Computed values

Task: estimate the DFT-r2SCAN result for Ag4Ni5O10 (P3m1).
Answer: unit-cell volume 205.8 Å³, number of atoms in the cell 19 and volume per atom 10.83 Å³